- MnInSn in I4mm: TASK electronic density of states near the Fermi level (within about 0.2 eV) 0.458 states/eV per atom, avg. Fermi velocity v_F 7.678 10⁵ m/s, electron spin polarization in an energy window around E_F -10.72 %, maximum spin magnetic moment on a single atom 3.974 μB
- ScFe4B in P6/mmm: DFT (r2SCAN) magnetic moment per atom 1.38 Bohr magnetons per atom
- MgInGaF6 in Pnma: DFT (r2SCAN) magnetic moment per atom 0.00 Bohr magnetons per atom
- MoZn5 in Cmmm: DFT (r2SCAN) lowest q = 0 optical phonon frequency ν_opt (minus sign if imaginary) 114.7 cm-1
- CsRbHCl in R3m, +1.6% biaxial strain parallel to (0001), zero out-of-plane strain: LC-ωPBE lowest q = 0 optical phonon frequency ν_opt (minus sign if imaginary) 46.40 cm-1
- CaPt2Al in P6_3/mmc: DFT (r2SCAN) real relative permittivity (n² − k²) at 633 nm -4.8, absorptive part ε_2 of the complex permittivity for 633 nm light 7.8
- tetrataenite (NiFe), +3% strain applied along the [100] axis: hybrid DFT (HSE06) lowest q = 0 optical phonon frequency ν_opt (minus sign if imaginary) 216.6 cm-1
- LaYPdAg in Amm2: DFT (r2SCAN) real relative permittivity (n² − k²) at 633 nm -1.2, absorptive part ε_2 of the complex permittivity for 633 nm light 13